We ran r²SCAN+SOC on La2H5 (space group No. 141) (remark: The undoped crystal's own electrons and holes change the coefficient by 10 μV/K or more up to 10²¹ per cm³ at 300 K, up to 10²¹ at 600 K and up to 10²¹ at 900 K, and the second set's often at heavier doping and lower temperature too. Those values, of which some even have their sign reversed, hang on the overlap, and on giving electrons and holes the same relaxation time. r2SCAN can close a real gap. HSE06 gives these bands no gap) and found that its thermopower S (undoped, a direction, 300 K) is -6 μV K⁻¹, its thermopower S (undoped, a direction, 600 K) is -12 μV K⁻¹, its thermopower S (undoped, a direction, 900 K) is -14 μV K⁻¹, its intrinsic c-axis thermopower at room temperature is -6 μV K⁻¹, its intrinsic c-axis thermopower at 600 K is -12 μV K⁻¹ and its intrinsic c-axis thermopower at 900 K is -16 μV K⁻¹.

We ran r²SCAN+SOC on NiPt2Se6 (space group No. 12) (remark: The undoped crystal's own electrons and holes change the coefficient by 10 μV/K or more up to 10²⁰ per cm³ at 300 K, up to 10²⁰ at 600 K and up to 10²¹ at 900 K, and the second set's often at heavier doping and lower temperature too. Those values, of which some even have their sign reversed, hang on the overlap, and on giving electrons and holes the same relaxation time. r2SCAN can close a real gap. HSE06 gives these bands a gap of 0.11 eV) and found that its intrinsic Seebeck coefficient along the direction of highest electrical conductivity at room temperature is -21 μV K⁻¹, its intrinsic Seebeck coefficient along the direction of highest electrical conductivity at 600 K is -24 μV K⁻¹, its intrinsic Seebeck coefficient along the direction of highest electrical conductivity at 900 K is -50 μV K⁻¹, its Seebeck coefficient α without doping (second most conductive axis, T = 300 K) is -105 μV K⁻¹, its Seebeck coefficient α without doping (second most conductive axis, T = 600 K) is -74 μV K⁻¹ and its Seebeck coefficient α without doping (second most conductive axis, T = 900 K) is -20 μV K⁻¹.

When ordered Ba0.25Sr0.75BiO3 (space group No. 1) is calculated with HSE06+SOC, the S (undoped, 600 K) is -320 μV K⁻¹ and the S (undoped, 900 K) is -217 μV K⁻¹.

We ran r²SCAN+SOC on Cu2In2Se3S (space group C2) (remark: The undoped crystal's own electrons and holes change the coefficient by 10 μV/K or more up to 10¹⁸ per cm³ at 300 K, up to 10¹⁹ at 600 K and up to 10²⁰ at 900 K, and the second set's often at heavier doping and lower temperature too. Those values, of which some even have their sign reversed, hang on the gap, and on giving electrons and holes the same relaxation time. r2SCAN usually makes a gap too narrow. HSE06 gives these bands a gap of 0.85 eV) and found that its S (undoped, 300 K) is -183 μV K⁻¹, its S (undoped, 600 K) is -101 μV K⁻¹ and its S (undoped, 900 K) is -77 μV K⁻¹.

We ran HSE06+SOC on orthorhombic ruthenium ditelluride and found that its thermopower S (undoped, a direction, 600 K) is 391 μV K⁻¹, its thermopower S (undoped, a direction, 900 K) is 207 μV K⁻¹, its intrinsic b-axis thermopower at 600 K is 1 μV K⁻¹, its intrinsic b-axis thermopower at 900 K is -33 μV K⁻¹, its intrinsic c-axis thermopower at 600 K is 427 μV K⁻¹ and its intrinsic c-axis thermopower at 900 K is 247 μV K⁻¹.

We ran HSE06+SOC on cubic barium disilicide and found that its S (undoped, 300 K) is 330 μV K⁻¹, its S (undoped, 600 K) is 208 μV K⁻¹ and its S (undoped, 900 K) is 154 μV K⁻¹.

We ran HSE06+SOC on RuSi2 (space group No. 64) and found that its S (undoped, 600 K) is 611 μV K⁻¹ and its S (undoped, 900 K) is 482 μV K⁻¹.

When Mg2NiH4 (space group C2/c) is calculated with r²SCAN+SOC, the S (undoped, 900 K) is -422 μV K⁻¹.

When Sr2Ca3Sb4 (space group No. 14) is calculated with r²SCAN+SOC (remark: The undoped crystal's own electrons and holes change the coefficient by 10 μV/K or more up to 10¹⁸ per cm³ at 300 K, up to 10²⁰ at 600 K and up to 10²⁰ at 900 K, and the second set's often at heavier doping and lower temperature too. Those values, of which some even have their sign reversed, hang on the gap, and on giving electrons and holes the same relaxation time. r2SCAN usually makes a gap too narrow. HSE06 gives these bands a gap of 0.52 eV), the 300 K undoped thermopower along the axis of third-highest σ is 197 μV K⁻¹, the 600 K undoped thermopower along the axis of third-highest σ is 105 μV K⁻¹ and the 900 K undoped thermopower along the axis of third-highest σ is 85 μV K⁻¹.

When AlTi4N3 (space group No. 194) is calculated with r²SCAN+SOC (remark: The undoped crystal's own electrons and holes change the coefficient by 10 μV/K or more up to 10²¹ per cm³ at 300 K, up to 10²¹ at 600 K and up to 10²¹ at 900 K, and the second set's often at heavier doping and lower temperature too. Those values, of which some even have their sign reversed, hang on the overlap, and on giving electrons and holes the same relaxation time. r2SCAN can close a real gap. HSE06 gives these bands no gap), the thermopower S (undoped, a direction, 300 K) is -14 μV K⁻¹, the thermopower S (undoped, a direction, 600 K) is -45 μV K⁻¹ and the thermopower S (undoped, a direction, 900 K) is -57 μV K⁻¹.

When orthorhombic copper germanium selenide is calculated with r²SCAN+SOC (remark: The undoped crystal's own electrons and holes change the coefficient by 10 μV/K or more up to 10²¹ per cm³ at 300 K, up to 10²¹ at 600 K and up to 10²¹ at 900 K, and the second set's often at heavier doping and lower temperature too. Those values, of which some even have their sign reversed, hang on the overlap, and on giving electrons and holes the same relaxation time. r2SCAN can close a real gap), the thermopower S (undoped, a direction, 300 K) is 1 μV K⁻¹, the thermopower S (undoped, a direction, 600 K) is -18 μV K⁻¹, the thermopower S (undoped, a direction, 900 K) is -32 μV K⁻¹, the intrinsic b-axis thermopower at room temperature is -29 μV K⁻¹, the intrinsic b-axis thermopower at 600 K is -39 μV K⁻¹ and the intrinsic b-axis thermopower at 900 K is -23 μV K⁻¹.

We ran r²SCAN+SOC on Ba2CaP2 (space group No. 14) and found that its S (undoped, 900 K) is -694 μV K⁻¹.

We ran HSE06+SOC on rubidium arsenide (space group No. 194) and found that its thermopower S (undoped, a direction, 300 K) is -506 μV K⁻¹, its thermopower S (undoped, a direction, 600 K) is -263 μV K⁻¹, its thermopower S (undoped, a direction, 900 K) is -191 μV K⁻¹, its intrinsic c-axis thermopower at room temperature is -557 μV K⁻¹, its intrinsic c-axis thermopower at 600 K is -266 μV K⁻¹ and its intrinsic c-axis thermopower at 900 K is -190 μV K⁻¹.

When Sr4Sn4O11 (space group No. 6) is calculated with r²SCAN+SOC (remark: The undoped crystal's own electrons and holes change the coefficient by 10 μV/K or more up to 10¹⁹ per cm³ at 600 K and up to 10²⁰ at 900 K, and the second set's often at heavier doping and lower temperature too. Those values, of which some even have their sign reversed, hang on the gap, and on giving electrons and holes the same relaxation time. r2SCAN usually makes a gap too narrow. HSE06 gives these bands a gap of 0.64 eV), the S (undoped, 300 K) is -294 μV K⁻¹, the S (undoped, 600 K) is -176 μV K⁻¹ and the S (undoped, 900 K) is -140 μV K⁻¹.

When SrSn3Se4 (space group No. 6) is calculated with HSE06+SOC, the intrinsic Seebeck coefficient along the direction of highest electrical conductivity at 600 K is 64 μV K⁻¹, the intrinsic Seebeck coefficient along the direction of highest electrical conductivity at 900 K is 33 μV K⁻¹, the Seebeck coefficient α without doping (second most conductive axis, T = 600 K) is 82 μV K⁻¹, the 600 K undoped thermopower along the axis of third-highest σ is -715 μV K⁻¹ and the 900 K undoped thermopower along the axis of third-highest σ is -490 μV K⁻¹.

We ran r²SCAN+SOC on LaCoC2 (space group No. 9) (remark: The undoped crystal's own electrons and holes change the coefficient by 10 μV/K or more up to 10²⁰ per cm³ at 300 K, up to 10²¹ at 600 K and up to 10²¹ at 900 K, and the second set's often at heavier doping and lower temperature too. Those values, of which some even have their sign reversed, hang on the gap, and on giving electrons and holes the same relaxation time. r2SCAN usually makes a gap too narrow. HSE06 gives these bands a gap of 0.31 eV) and found that its intrinsic Seebeck coefficient along the direction of highest electrical conductivity at room temperature is -14 μV K⁻¹, its intrinsic Seebeck coefficient along the direction of highest electrical conductivity at 600 K is -28 μV K⁻¹, its intrinsic Seebeck coefficient along the direction of highest electrical conductivity at 900 K is -36 μV K⁻¹, its Seebeck coefficient α without doping (second most conductive axis, T = 300 K) is 71 μV K⁻¹, its Seebeck coefficient α without doping (second most conductive axis, T = 600 K) is 22 μV K⁻¹ and its Seebeck coefficient α without doping (second most conductive axis, T = 900 K) is 0 μV K⁻¹.

When YAgSn (space group No. 186) is calculated with HSE06+SOC, the thermopower S (undoped, a direction, 300 K) is -13 μV K⁻¹, the thermopower S (undoped, a direction, 600 K) is -22 μV K⁻¹, the thermopower S (undoped, a direction, 900 K) is -28 μV K⁻¹, the intrinsic c-axis thermopower at room temperature is -14 μV K⁻¹, the intrinsic c-axis thermopower at 600 K is -24 μV K⁻¹ and the intrinsic c-axis thermopower at 900 K is -28 μV K⁻¹.

When bismuth disulfide (space group No. 12) is calculated with r²SCAN+SOC (remark: The undoped crystal's own electrons and holes change the coefficient by 10 μV/K or more up to 10¹⁸ per cm³ at 900 K, and the second set's often at heavier doping and lower temperature too. Those values hang on the gap, and on giving electrons and holes the same relaxation time. r2SCAN usually makes a gap too narrow. HSE06 gives these bands a gap of 1.23 eV), the S (undoped, 600 K) is 109 μV K⁻¹ and the S (undoped, 900 K) is 113 μV K⁻¹.

We ran HSE06+SOC on Pb2AuI7 (space group P-1) and found that its S (undoped, 600 K) is -408 μV K⁻¹ and its S (undoped, 900 K) is -299 μV K⁻¹.

When marcasite-type ruthenium diantimonide is calculated with r²SCAN+SOC (remark: The undoped crystal's own electrons and holes change the coefficient by 10 μV/K or more up to 10¹⁸ per cm³ at 300 K, up to 10²⁰ at 600 K and up to 10²⁰ at 900 K, and the second set's often at heavier doping and lower temperature too. Those values hang on the gap, and on giving electrons and holes the same relaxation time. HSE06 gives these bands a gap of 0.52 eV), the intrinsic c-axis thermopower at room temperature is -57 μV K⁻¹, the intrinsic c-axis thermopower at 600 K is -27 μV K⁻¹ and the intrinsic c-axis thermopower at 900 K is -20 μV K⁻¹.

When defect chalcopyrite cadmium gallium telluride (space group No. 82) is calculated with HSE06+SOC, the S (undoped, 900 K) is -307 μV K⁻¹.

We ran HSE06+SOC on Ge7Si25 (space group No. 1) and found that its intrinsic Seebeck coefficient along the direction of highest electrical conductivity at 600 K is -135 μV K⁻¹, its intrinsic Seebeck coefficient along the direction of highest electrical conductivity at 900 K is -46 μV K⁻¹, its Seebeck coefficient α without doping (second most conductive axis, T = 600 K) is -120 μV K⁻¹, its Seebeck coefficient α without doping (second most conductive axis, T = 900 K) is -40 μV K⁻¹, its 600 K undoped thermopower along the axis of third-highest σ is -68 μV K⁻¹ and its 900 K undoped thermopower along the axis of third-highest σ is -26 μV K⁻¹.

When In2GeTe4 (space group I-42m) is calculated with r²SCAN+SOC (remark: The undoped crystal's own electrons and holes change the coefficient by 10 μV/K or more up to 10¹⁹ per cm³ at 300 K, up to 10²⁰ at 600 K and up to 10²⁰ at 900 K, and the second set's often at heavier doping and lower temperature too. Those values, of which some even have their sign reversed, hang on the gap, and on giving electrons and holes the same relaxation time. r2SCAN usually makes a gap too narrow. HSE06 gives these bands a gap of 0.29 eV), the S (undoped, 300 K) is -35 μV K⁻¹, the S (undoped, 600 K) is -37 μV K⁻¹ and the S (undoped, 900 K) is -37 μV K⁻¹.

When PdIn6Ga2O8 (space group No. 225) is calculated with r²SCAN+SOC (remark: The undoped crystal's own electrons and holes change the coefficient by 10 μV/K or more up to 10¹⁸ per cm³ at 900 K, and the second set's often at heavier doping and lower temperature too. Those values hang on the gap, and on giving electrons and holes the same relaxation time. r2SCAN usually makes a gap too narrow. HSE06 gives these bands a gap of 1.86 eV; The holes are so heavy that they may hop rather than move in bands, which the calculation assumes), the S (undoped, 900 K) is -588 μV K⁻¹.